{"compound": "Pt4Si", "space_group": "P4/nmm", "system": "(113) surface", "method": "r²SCAN+rVV10", "electron work function [eV]": 5.56}